Computed values

When non-crystalline Ge10Si5S85 is calculated with r2SCAN+rVV10 (remark: a learned potential made the glass), the density ρ is 2.17 g/cm^3.
When PtSnS in Pbca (temperature: 300) is calculated with Boltzmann equation in PET-MAD, on a structure that the potential relaxed and DFT didn't, the MLIP-BTE ⟨κ_lat⟩ at 300 K is 13.91 W/m-K, the κ_L along the highest-κ_L direction (BTE, MLIP, 300 K) is 17.33 W/m-K, the Boltzmann-transport lattice thermal conductivity κ_l along the poorest-conducting direction at 300 K from a machine-learned force field is 9.28 W/m-K, the ratio of maximum to minimum directional lattice thermal conductivity at 300 K from the Boltzmann transport equation with a machine learning interatomic potential is 1.87, the MLIP-BTE average κ_lat at 300 K with no isotope scattering is 14.47 W/m-K and the average fractional linewidth Γ/ω at T = 300 K from the phonon BTE with an ML potential is 0.34 %.
When VRe2 intermetallic in Fd-3m is calculated with r²SCAN (remark: doubtful), the v_L (polycrystal) is 5.179 km s⁻¹, the S-wave velocity of the polycrystalline material is 2.637 km s⁻¹ and the θ_D from elastic constants is 351.7 K.
We ran r²SCAN on CaSeO3 in Pnma and found that its c_v at 298 K is 0.582 J/(g K).
We ran r2SCAN+rVV10 on C8H32N4O16P4 in P-1 and found that its modulus of elasticity in shear is 7.7 GPa, its Young's modulus is 20.2 GPa, its Poisson ratio (ν) is 0.31, its density ρ is 1.73 g/cm^3, its incompressibility K is 15.0 GPa and its A^U is 2.1.
We ran PBEsol on a neutral As interstitial in La2Ir4CuAs3 in P-4m2 (30-atom cell, from the pure elements) and found that its formation energy E_f is 2.60 eV.
We ran r2SCAN+rVV10 on NaCd4SbP2 in R-3m and found that its heat of formation is -0.23 eV/atom.
When Ga2AlN2P in P3m1 (P = 10 GPa) is calculated with M06-SX, the computed E_g is 0.00 eV.